Simulation summary

Compound & Symmetry & System & Functional & Result \\
\hline
Sr6IrN & C2/m, No. 12 & 193Ir Mössbauer parameters & r²SCAN+rVV10 & δ(Ir) relative to metallic Ir 2.82 mm/s \\
InIrSe3 & C2/m & 193Ir Mössbauer spectrum & r2SCAN meta-GGA & δ(Ir) relative to metallic Ir -1.01 mm/s \\
Ca2Ir2In3 & C2/m, No. 12 & 193Ir Mössbauer parameters & r2SCAN meta-GGA & δ(Ir) relative to metallic Ir 0.04 mm/s \\
Ba3IrIn2 & C2/c & 193Ir Mössbauer spectrum & r2SCAN meta-GGA & δ(Ir) relative to metallic Ir 1.19 mm/s \\
IrO(Se2O5)(SeO3) & Cc, No. 9 & 193Ir Mössbauer parameters & r²SCAN+rVV10 & δ(Ir) relative to metallic Ir 0.27 mm/s \\
Ti2VIr & P42/mmc & 193Ir Mössbauer spectrum & r2SCAN meta-GGA & δ(Ir) relative to metallic Ir 2.16 mm/s \\
Ra2LaIrO6 & Fm-3m, No. 225 & 193Ir Mössbauer parameters & r2SCAN meta-GGA & δ(Ir) relative to metallic Ir -0.02 mm/s; Ir Mössbauer ΔEQ 0.00 mm/s \\
Co4Ir & Imma, No. 74 & 193Ir Mössbauer parameters & r2SCAN meta-GGA & δ(Ir) relative to metallic Ir 0.49 mm/s \\
LaNiIr2Al4 & R-3m & 193Ir Mössbauer spectrum & r2SCAN meta-GGA & δ(Ir) relative to metallic Ir 0.80 mm/s \\
PrIrIn5 & P4/mmm, No. 123 & 193Ir Mössbauer parameters & r2SCAN meta-GGA & δ(Ir) relative to metallic Ir -0.80 mm/s \\
Ti3IrO & Cmcm & 193Ir Mössbauer spectrum & r2SCAN meta-GGA & δ(Ir) relative to metallic Ir 1.99 mm/s \\
CoIrSi & Pnma, No. 62 & 193Ir Mössbauer parameters & r2SCAN meta-GGA & δ(Ir) relative to metallic Ir 0.07 mm/s \\
IrPt3Si4 & Pm, No. 6 & 193Ir Mössbauer parameters & r2SCAN meta-GGA & δ(Ir) relative to metallic Ir -0.31 mm/s \\
MgIr4Sn6 & I-42m & 193Ir Mössbauer spectrum & r2SCAN meta-GGA & δ(Ir) relative to metallic Ir -0.73 mm/s \\
Mg2CoIrGe2 & Ibam & 193Ir Mössbauer spectrum & r2SCAN meta-GGA & δ(Ir) relative to metallic Ir -0.32 mm/s \\
CaBiIrO6 & P-31c & 193Ir Mössbauer spectrum & r2SCAN meta-GGA & δ(Ir) relative to metallic Ir 1.02 mm/s \\